Computed values

We ran r2SCAN meta-GGA on CaCu2Al [R-3m] and found that its conventional cell volume (hexagonal axes) is 231.2 Å³ and its number of formula units Z is 3.
When Y6Fe2Au [Immm] is calculated with r2SCAN meta-GGA, the conventional cell volume is 909.4 Å³, the number of formula units Z is 4 and the volume per atom is 25.26 Å³.
We ran PET-OMAD-S (machine-learned potential) on Sn3WN6 [Cmc21] and found that its conventional cell volume is 509.6 Å³ and its number of atoms in the cell is 40.
When GeSnS2Se2 [P3m1] is calculated with PBE+D3(BJ), the conventional cell volume is 134.5 Å³ and the number of formula units Z is 1.
We ran PET-MAD-S 1.6 (machine-learned potential) on W2Sb3 [C2/m] and found that its conventional cell volume (Z = 4) is 428.8 Å³ and its volume per atom is 21.44 Å³.
When K3CuO2 [P41212] is calculated with r2SCAN+U, the conventional cell volume is 487.7 Å³ and the number of formula units Z is 4.
We ran DFT (PBEsol) on CsTaF6 [R-3] and found that its conventional cell volume (hexagonal axes) is 633.7 Å³ and its number of formula units Z is 3.
When Hf3NiN [Cmcm] is calculated with DFT (PBEsol), the conventional cell volume (Z = 4) is 303.2 Å³.
When Sn2PtS3Se3 [Cm] is calculated with DFT-LDA (remark: doubtful: it relaxed to a cell whose proportions differ from the given one's by over 8%), the conventional cell volume is 382.5 Å³, the number of formula units Z is 2 and the volume per atom is 21.25 Å³.
We ran DFT (PBE) on Fe2PtPd [Pmmm] and found that its conventional cell volume is 55.70 Å³, its number of formula units Z is 1 and its volume per atom is 13.93 Å³.
When Sc3AsTe2 [C2/m] is calculated with r2SCAN+rVV10, the conventional cell volume is 565.2 Å³ and the number of atoms in the cell is 24.
We ran MACE-MPA-0 (machine-learned potential) on TiNiSi2 [Pmn21] and found that its conventional cell volume (Z = 2) is 103.0 Å³.
We ran DFT (PBEsol) on ScAlSn [I4/mmm] and found that its conventional cell volume (12 atoms) is 246.4 Å³ and its volume per atom is 20.53 Å³.
We ran DFT (PBE) on Ni3Al4 [C2/m] and found that its conventional cell volume is 202.8 Å³ and its number of atoms in the cell is 14.
We ran DFT-LDA on RuMo [P-3m1] and found that its conventional cell volume is 56.55 Å³, its number of formula units Z is 2 and its volume per atom is 14.14 Å³.
When Y3In2N5 [Immm] is calculated with SevenNet-0 (machine-learned potential), the conventional cell volume (20 atoms) is 283.4 Å³ and the volume per atom is 14.17 Å³.